{"compound": "CoPd", "space_group": "P6̄m2", "system": "point defect Ni_Pd (site 1 of 2), x_Ni = 25%", "method": "PBEsol+DMFT", "maximum long-time d-shell magnetic moment in the paramagnetic phase [μ_B]": 1.495, "maximum short-time (τ = 0) d-shell moment [μ_B]": 1.850}
{"compound": "MnFePt₄Ga₂", "space_group": "P4/mmm", "method": "PBEsol+DMFT", "maximum long-time d-shell magnetic moment in the paramagnetic phase [μ_B]": 3.819, "maximum short-time (τ = 0) d-shell moment [μ_B]": 3.931}
{"compound": "L12 MnPt₃", "system": "point defect Al_Pt, 1-in-24 replacement", "method": "PBEsol+DMFT", "maximum long-time d-shell magnetic moment in the paramagnetic phase [μ_B]": 3.949, "maximum short-time (τ = 0) d-shell moment [μ_B]": 4.056}
{"compound": "CrPd₃", "space_group": "I4/mmm", "system": "ε_biax = -1.6% in the (001) plane", "method": "PBEsol+DMFT", "maximum long-time d-shell magnetic moment in the paramagnetic phase [μ_B]": 4.026, "maximum short-time (τ = 0) d-shell moment [μ_B]": 4.167}
{"compound": "WMn2Si", "space_group": "P4/mmm", "system": "neutral Si vacancy, 32-atom cell", "method": "PBEsol+DMFT", "maximum long-time d-shell magnetic moment in the paramagnetic phase [μ_B]": 0.469, "maximum short-time (τ = 0) d-shell moment [μ_B]": 1.921}
{"compound": "Pd₂BiTe", "space_group": "P6̄m2", "method": "PBEsol+DMFT", "maximum long-time d-shell magnetic moment in the paramagnetic phase [μ_B]": 0.021, "maximum short-time (τ = 0) d-shell moment [μ_B]": 0.706, "ratio of the quasiparticle effective mass to the band mass": 1.022}
{"compound": "CoPd4Al5", "space_group": "P4/mmm", "method": "PBEsol+DMFT", "maximum long-time d-shell magnetic moment in the paramagnetic phase [μ_B]": 0.348, "maximum short-time (τ = 0) d-shell moment [μ_B]": 1.318, "ratio of the quasiparticle effective mass to the band mass": 1.317}
{"compound": "Ba₂BiTaO₆", "space_group": "R3̄", "system": "point defect Cr_Bi, 1-in-4 replacement", "method": "PBEsol+DMFT", "maximum long-time d-shell magnetic moment in the paramagnetic phase [μ_B]": 2.984, "maximum short-time (τ = 0) d-shell moment [μ_B]": 3.109}
{"compound": "Ca₂MnI₆", "space_group": "P3̄1m", "system": "at 2 GPa", "method": "PBEsol+DMFT", "maximum long-time d-shell magnetic moment in the paramagnetic phase [μ_B]": 4.860, "maximum short-time (τ = 0) d-shell moment [μ_B]": 4.874}
{"compound": "BaCo₆As₂", "space_group": "P4/mmm", "system": "+2.4% (001) biaxial strain, out-of-plane dimension fixed", "method": "PBEsol+DMFT", "maximum long-time d-shell magnetic moment in the paramagnetic phase [μ_B]": 1.206, "maximum short-time (τ = 0) d-shell moment [μ_B]": 1.703, "ratio of the quasiparticle effective mass to the band mass": 2.717}
{"compound": "SrV2O5", "space_group": "P21/m", "system": "neutral O vacancy (next to 3 V), 32-atom cell", "method": "PBEsol+DMFT", "maximum long-time d-shell magnetic moment in the paramagnetic phase [μ_B]": 1.182, "maximum short-time (τ = 0) d-shell moment [μ_B]": 1.793}
{"compound": "Ti₂IrAg", "space_group": "P4/mmm", "system": "lattice parameters set to Sc₂IrAg values", "method": "PBEsol+DMFT", "maximum long-time d-shell magnetic moment in the paramagnetic phase [μ_B]": 0.288, "maximum short-time (τ = 0) d-shell moment [μ_B]": 1.648, "ratio of the quasiparticle effective mass to the band mass": 1.274}
{"compound": "Nb₃WCN₂", "space_group": "Imm2", "method": "PBEsol+DMFT", "maximum long-time d-shell magnetic moment in the paramagnetic phase [μ_B]": 0.078, "maximum short-time (τ = 0) d-shell moment [μ_B]": 1.650, "ratio of the quasiparticle effective mass to the band mass": 1.067}
{"compound": "Y2Rh2Cu", "space_group": "Immm", "method": "PBEsol+DMFT", "maximum long-time d-shell magnetic moment in the paramagnetic phase [μ_B]": 0.058, "maximum short-time (τ = 0) d-shell moment [μ_B]": 1.158, "ratio of the quasiparticle effective mass to the band mass": 1.040}
{"compound": "TiCu₂Zn", "space_group": "P4/mmm", "method": "PBEsol+DMFT", "maximum long-time d-shell magnetic moment in the paramagnetic phase [μ_B]": 0.382, "maximum short-time (τ = 0) d-shell moment [μ_B]": 1.708, "ratio of the quasiparticle effective mass to the band mass": 1.276}
{"compound": "MnCo₅Al₆", "space_group": "Cmmm", "method": "PBEsol+DMFT", "maximum long-time d-shell magnetic moment in the paramagnetic phase [μ_B]": 1.409, "maximum short-time (τ = 0) d-shell moment [μ_B]": 2.201, "ratio of the quasiparticle effective mass to the band mass": 2.104}
{"compound": "CrPt₅", "space_group": "Amm2", "system": "point defect Ni_Cr, 1-in-6 replacement", "method": "PBEsol+DMFT", "maximum long-time d-shell magnetic moment in the paramagnetic phase [μ_B]": 3.148, "maximum short-time (τ = 0) d-shell moment [μ_B]": 3.502}
{"compound": "CsVS2", "space_group": "C2/c", "system": "on the lattice of CsVSe2", "method": "PBEsol+DMFT", "maximum long-time d-shell magnetic moment in the paramagnetic phase [μ_B]": 1.333, "maximum short-time (τ = 0) d-shell moment [μ_B]": 2.140, "ratio of the quasiparticle effective mass to the band mass": 3.176}
{"compound": "TiVS₄", "space_group": "P2/m", "method": "PBEsol+DMFT", "maximum long-time d-shell magnetic moment in the paramagnetic phase [μ_B]": 0.655, "maximum short-time (τ = 0) d-shell moment [μ_B]": 1.857, "ratio of the quasiparticle effective mass to the band mass": 1.493}
{"compound": "ZrFe₄Au", "space_group": "F4̄3m", "system": "ε_biax = -1% in the (001) plane", "method": "PBEsol+DMFT", "maximum long-time d-shell magnetic moment in the paramagnetic phase [μ_B]": 1.565, "maximum short-time (τ = 0) d-shell moment [μ_B]": 2.262, "ratio of the quasiparticle effective mass to the band mass": 3.702}
{"compound": "Ir₃Rh₁₅Al₁₇Ga", "space_group": "Cm", "method": "PBEsol+DMFT", "maximum long-time d-shell magnetic moment in the paramagnetic phase [μ_B]": 0.058, "maximum short-time (τ = 0) d-shell moment [μ_B]": 1.127}
{"compound": "rhombohedral lanthanum orthoferrite", "space_group": "R3̄c", "system": "under uniaxial strain of -2% in the [112̄0] direction", "method": "PBEsol+DMFT", "maximum long-time d-shell magnetic moment in the paramagnetic phase [μ_B]": 4.630, "maximum short-time (τ = 0) d-shell moment [μ_B]": 4.663}
{"compound": "Ti₂TaC", "space_group": "P6₃/mmc", "method": "PBEsol+DMFT", "maximum long-time d-shell magnetic moment in the paramagnetic phase [μ_B]": 0.071, "maximum short-time (τ = 0) d-shell moment [μ_B]": 1.547, "ratio of the quasiparticle effective mass to the band mass": 1.073}
{"compound": "MgHfNi₂", "space_group": "Immm", "method": "PBEsol+DMFT", "maximum long-time d-shell magnetic moment in the paramagnetic phase [μ_B]": 0.076, "maximum short-time (τ = 0) d-shell moment [μ_B]": 0.993, "ratio of the quasiparticle effective mass to the band mass": 1.207}